DFT results

With rev-vdW-DF2, we obtain for LuCu4In (#216) a conventional cell volume of 363.6 Å³, a number of formula units Z of 4 and a volume per atom of 15.15 Å³.

With r2SCAN, we obtain for TaNb3Zn12 (#187) a volume of the conventional unit cell (16 atoms) of 247.2 Å³.

With r2SCAN, we obtain for LaMoO4 (#15) a unit cell volume of 329.5 Å³, a number of formula units Z of 4 and a volume per atom of 13.73 Å³.

Calculations on Tb11Pd4In9 (Cmmm) with r2SCAN yield a cell volume V of 1180 Å³ and a number of atoms in the cell of 48.

With SevenNet-l3i5+D3(BJ) (machine-learned potential), we obtain for Y2SSe2 (#160) a unit cell volume (hexagonal axes, Z = 3) of 399.5 Å³.

With r2SCAN, we obtain for Yb2Zn17 (#166) a volume of the unit cell (hexagonal axes, 57 atoms) of 884.1 Å³.

With PBE, we obtain for TiNbAl6 (#123) a unit cell volume of 127.7 Å³ and a number of atoms in the cell of 8.

With r2SCAN, we obtain for MgNiRh2N (#123) a volume of the unit cell (Z = 1) of 61.70 Å³.

With PBEsol, we obtain for Ca2Ni3PdGe2P2 (#5) a conventional cell volume (Z = 2) of 311.3 Å³.

With HISS, we obtain for CrTe2 (#205) (remark: doubtful) a cell volume (12 atoms) of 325.3 Å³ and a volume per atom of 27.11 Å³.

With r2SCAN, we obtain for Hf2TiSi5As (Pmmn) a unit-cell volume of 290.0 Å³ and a number of formula units Z of 2.

Calculations on Pb3CGe2 (#8) with PBEsol yield a volume of the conventional unit cell of 639.6 Å³ and a number of formula units Z of 4.

With PET-OMat-S (machine-learned potential), we obtain for CuCd2GaTe4 (#31) a unit cell volume of 512.6 Å³, a number of atoms in the cell of 16 and a volume per atom of 32.04 Å³.

With HSE06, we obtain for CdZn5Se4Te2 (#157) a cell volume V (Z = 1) of 311.3 Å³.

With PET-OMat-S (machine-learned potential), we obtain for InAl3As3P (#6) a unit cell volume (8 atoms) of 193.1 Å³.

With LDA, we obtain for InAl2BAs4 (#160) a unit-cell volume (hexagonal axes, 24 atoms) of 512.2 Å³.